Simulation summary

| Crystal | Symmetry | Functional | V/N [A^3/atom] |
|---|---|---|---|
| MnHf2N4 | Fd-3m, #227 | r²SCAN | 12.2 |
| TiPoO4 | I41/a, #88 | r2SCANh | 12.0 |